Compound  Symmetry  System  Functional  Result
SrCu2S2  I4/mmm  -  r2SCAN+SOC  valence-band spin splitting 0.00 meV; valence-band linear Rashba/Dresselhaus spin-splitting coefficient 0.00 eV Å; conduction band spin-splitting energy 0.00 meV; CB spin-splitting coefficient α 0.00 eV Å
C32H28Co3N6O10  P-1  -  r2SCAN+rVV10  shear elastic modulus 7.2 GPa; Young's modulus (Y) 19.6 GPa; Poisson's ratio σ 0.36; crystal density 1.80 g/cm3; inverse volume compressibility 21.3 GPa; A^U 3.0
HgMgTe2  I-42d  temperature: 600, bands: hse06, carriers: holes, doping: 19  r2SCAN's bands fitted to HSE06's (with spin-orbit coupling)  band-gap energy of the bands employed, from HSE06 with spin-orbit coupling (SOC) 1.37 eV
K2PtS2(011) [Immm] on top of Li3N(10-10) [P6/mmm]  -  -  r2SCAN+rVV10  work of interfacial separation 0.39 J/m²; smallest cross-interface atomic separation 2.51 angstrom; dipole potential step across the interface -0.75 eV